Calculated properties

1. Ti$_{10}$CoAs$_5$ (I422, tetragonal): DFT-r2SCAN Ti 3d partial density of states at the Fermi level per eV per Ti atom 0.89, Co 3d partial density of states at the Fermi level per eV per Co atom 0.77, As 4s partial density of states at the Fermi level per eV per As atom 0.007, As 4p partial density of states at the Fermi level per eV per As atom 0.050